Q: What does HSE06 give for a (01-12) slab of ilmenite-type manganese metastannate in R-3, #148 (outermost layer O, subsurface O and Mn, from the bulk band edges)?
A: The CBM depth below vacuum is 3.60 eV.

Task: estimate the PBEsol+D3(BJ) result for a (100) slab of KHSe<sub>3</sub> in P-1, #2 (18.9 Å slab).
Answer: CBM depth below vacuum 3.88 eV

Q: What does rVV10 give for a nanosheet of vanadium oxyphosphate in P4/nmm, #129 (2-layer-thick film)?
A: The CBM depth below vacuum is 6.33 eV.

Q: What does HSE06 give for a (10-17) slab of CaBiO<sub>3</sub> in R3, #146 (outermost layer Bi, subsurface O, from the bulk band edges)?
A: The CBM depth below vacuum is 3.26 eV.

Q: What does r2SCAN+rVV10 give for a (101) slab of chalcopyrite MgSnSb<sub>2</sub> (outermost layer half a layer of Sb, subsurface Mg, Sb and Sn, from the bulk band edges)?
A: The CBM depth below vacuum is 3.71 eV.

Q: What does HSE06 give for a (10-1) slab of KAl<sub>2</sub>Br<sub>7</sub> in P2<sub>1</sub>/c, #14 (outermost layer half a layer of Br, subsurface Br, half a layer of Br and AlBr, from the bulk band edges)?
A: The CBM depth below vacuum is 2.73 eV.

Q: What does r2SCAN+rVV10 give for a (100) slab of In<sub>3</sub>SbS<sub>6</sub> in P2<sub>1</sub>/m, #11 (outermost layer 2 S, subsurface In, from the bulk band edges)?
A: The CBM depth below vacuum is 3.85 eV.

Q: What does HSE06 give for a (10-10) slab of ordered Ga<sub>0.5</sub>Al<sub>0.5</sub>N in P3m1, #156 (outermost layer GaN, subsurface AlN, from the bulk band edges)?
A: The CBM depth below vacuum is 2.24 eV.

Task: estimate the r2SCAN+U result for the (100) surface of Ba2Ti6O13 in C2/m (ending in Ba over O, from the bulk band edges).
Answer: CBM depth below vacuum 2.19 eV